Task: estimate the DFT (LDA) result for a zinc atom occupying a molybdenum lattice site (Zn$_{Mo}$) (site 1 of 2) in molybdenum nitride MoN (P31c) (1-in-24 replacement).
Answer: density of states within about 0.4 eV of the Fermi level 0.391 states/eV per atom

Task: estimate the TPSS result for Fe$_3$Co$_4$Ni$_5$ intermetallic (Pmm2).
Answer: density of states within about 0.4 eV of the Fermi level 0.808 states/eV per atom, spin polarisation near the Fermi level -46.41 % and largest spin moment on one atom 2.739 μB

Q: What does HISS give for TiTaNb intermetallic (P3m1)?
A: The density of states within about 0.4 eV of the Fermi level is 1.013 states/eV per atom.

Task: estimate the DFT-PBEsol result for a neutral selenium vacancy (V$_{Se}$) (5-fold site) in magnesium yttrium scandium selenide MgY$_3$Sc$_3$Se$_8$ (R$\bar{3}$m) (30-atom host supercell).
Answer: density of states within about 0.4 eV of the Fermi level 0.326 states/eV per atom